formula; symmetry; method; remark; result
orthorhombic In2B2N3P; Imm2; PET-OMat-S (machine-learned potential); -; unit cell volume (Z = 2) 208.1 Å³
rhombohedral Cu3NO3Se; R3c; r2SCAN meta-GGA; -; "cell volume V (hexagonal axes) 619.5 Å³; number of atoms in the cell 48"
rhombohedral Ag6BiSbSe6; R3; PET-OMAD-S+D3(BJ) (machine-learned potential); -; "conventional cell volume (hexagonal axes) 906.9 Å³; number of formula units Z 3"
L12 FePt3; Pm-3m; r2SCAN meta-GGA; not the ground state; "cell volume (Z = 1) 58.94 Å³; volume per atom 14.74 Å³"
orthorhombic SrAu2SnS4; I222; PET-OMat-S (machine-learned potential); -; "unit-cell volume 430.5 Å³; number of formula units Z 2"
La4Mg7Ge6; C2/m; r2SCAN meta-GGA; -; "cell volume 810.9 Å³; number of atoms in the cell 34"
rhombohedral CsSrP; R-3m; r2SCAN meta-GGA; -; "volume of the conventional unit cell (hexagonal axes, 18 atoms) 728.5 Å³; volume per atom 40.47 Å³"
monoclinic BaSr17; C2/m; r2SCAN meta-GGA; -; cell volume V (Z = 2) 2082 Å³
tetragonal Zr3ScPt4Pd8; I4/mmm; PET-OMat-S (machine-learned potential); -; "unit cell volume 521.3 Å³; number of formula units Z 2"
Al2TeSe; P-6m2; PBE+D3(BJ); -; "unit-cell volume 220.0 Å³; number of atoms in the cell 8"
monoclinic Cs2K3NaH4F2; C2; DFT (PBEsol); -; "volume of the unit cell 546.4 Å³; number of atoms in the cell 24"
tetragonal Ga3NAs2; I-4m2; r2SCAN meta-GGA; -; "conventional cell volume 220.9 Å³; number of atoms in the cell 12; volume per atom 18.41 Å³"
monoclinic Hf2Pt2S7Se; Cm; DFT (PBEsol); -; "volume of the conventional unit cell 494.0 Å³; number of atoms in the cell 24"
trigonal silicon diselenide (SiSe2); P-3m1; r2SCAN+D3(BJ); -; volume of the unit cell (Z = 1) 64.42 Å³
trigonal GaAlAsSb; P3m1; DFT (PBE); -; unit cell volume (4 atoms) 108.6 Å³
orthorhombic Sn2GeSi2; Imm2; r2SCAN+rVV10; -; "volume of the unit cell 519.2 Å³; number of formula units Z 4"
wurtzite mercury selenide; -; DFT (PBEsol); -; "cell volume V 116.2 Å³; number of formula units Z 2"
magnesium metagermanate ilmenite; -; DFT (PBEsol); -; unit cell volume (hexagonal axes, Z = 6) 293.3 Å³
monoclinic NaLaSe2; C2/m; r2SCAN meta-GGA; -; conventional cell volume (Z = 10) 1138 Å³
rhombohedral BaZrPCl; R3m; PET-OMat-S (machine-learned potential); -; volume of the conventional unit cell (hexagonal axes, 12 atoms) 309.7 Å³
2H-gallium phosphide; -; r2SCAN meta-GGA; -; "unit-cell volume 80.92 Å³; number of formula units Z 2"
BaMgSbF; P4/nmm; DFT (PBEsol); -; "volume of the conventional unit cell 201.6 Å³; number of atoms in the cell 8"
rhombohedral LaOF; R-3m; DFT (PBEsol); -; "unit-cell volume (hexagonal axes) 280.2 Å³; number of formula units Z 6"
orthorhombic Y3Rh2Ge; Cmcm; r2SCAN meta-GGA; -; "unit cell volume 524.2 Å³; number of atoms in the cell 24"
monoclinic BaV2O5; C2/m; PET-OMat-S (machine-learned potential); -; "volume of the conventional unit cell 613.9 Å³; number of formula units Z 6"
In27As26I; F-43m; DFT (PBEsol); -; "unit-cell volume 6236 Å³; number of formula units Z 4"
tetragonal Tl2PdI2Cl4; I4/mmm; r2SCAN+rVV10; -; "volume of the unit cell 524.7 Å³; number of atoms in the cell 18; volume per atom 29.15 Å³"
AgAlSnTeS3; P1; DFT-LDA; -; "volume of the unit cell 173.5 Å³; number of formula units Z 1; volume per atom 24.78 Å³"
chalcopyrite ZnSiP2; I-42d; r2SCAN meta-GGA; -; "conventional cell volume (Z = 4) 302.6 Å³; volume per atom 18.91 Å³"
tetragonal LiAlGeO4; I-4; DFT (PBEsol); -; "conventional cell volume 170.8 Å³; number of formula units Z 2; volume per atom 12.20 Å³"
rhombohedral Fe4CoRhIr2; R-3m; r2SCAN meta-GGA; -; "unit-cell volume (hexagonal axes) 314.6 Å³; number of formula units Z 3"
NiAs-type nickel selenide; -; DFT-LDA; -; "cell volume (4 atoms) 57.66 Å³; volume per atom 14.41 Å³"